First-principles data

Pm-3m HfRu(100) on P-421m BaS3(001)
functional: r2SCAN+rVV10 with HSE06 band edges
remark: this method failed a lab check: a barrier's change between two metals on one substrate
barrier height ΦBn: 0.317 eV
barrier height ΦBp: 2.13 eV

Mg₂La on top of 4H-SiC (0001)
functional: r2SCAN with HSE06 band edges
remark: this method failed its lab check
barrier height ΦBn: 1.13 eV
barrier height ΦBp: 2.00 eV